Calculated properties

crystal, symmetry, case, method, remark, surface electron affinity χ [eV]
ordered Cd₀.₆Hg₀.₄S₀.₂Te₀.₈ (11-20) surface, #160, 6.8 Å film, DFT-LDA, -, 4.18
ordered Ga₀.₅Al₀.₅Se₀.₅S₀.₅, #156, "2D form, 1 layer", vdW-DF3-opt1, doubtful, 3.62
BeB₁₂C₂ (0001) surface, #166, "terminated by 3 B over C, from the bulk band edges", r²SCAN, -, 4.95
Ni₂BaS₄ (100) surface, #11, "terminated by S over S and 2 Ni, from the bulk band edges", r²SCAN, -, 4.66
Al₂CuSe₃I (010) surface, #8, 9.7 Å film, r²SCAN, -, 4.05
ordered CdSiAs₀.₅P₁.₅ (100) surface, #5, "terminated by a half-occupied layer of P over CdSi, from the bulk band edges", HSE, -, 4.08
RhKSe₂ (11-20) surface, #160, 5.7 Å film, HSE, -, 3.53
anti-Ruddlesden–Popper Ba₄As₂O (101) surface, #139, "terminated by Ba over As, from the bulk band edges", HSE, -, 1.18
WCuO₃F₂ (10-1) surface, #11, "terminated by 2 F over W, from the bulk band edges", r²SCAN, -, 5.89
Gd₃La₅O₁₂ (001) surface, #1, "terminated by La₃GdO₆ over LaO₂ and La₂O, from the bulk band edges", HSE, -, 0.16
InYSr₂S₅ (100) surface, #36, "terminated by a half-occupied layer of InYSr2S5 over InYSr2S5, from the bulk band edges", HSE, -, 2.87
AgBaSbSe₃ (001) surface, #11, 9.0 Å film, optPBE-vdW, -, 4.12
ordered In₀.₅Ga₀.₅P (010) surface, #26, 13.9 Å film, GGA-PBEsol, -, 4.04
α-CoC₂O₄·2H₂O (100) surface, -, "terminated by H over O, from the bulk band edges", HSE, -, 2.06
double perovskite MoNiBa₂O₆ (110) surface, #225, "terminated by 2 O over Ba₂NiMoO₂, from the bulk band edges", r2SCAN+U, -, 3.54
CsClF, I4/mmm, "(110) surface, 6.0 Å film", HSE, -, 2.05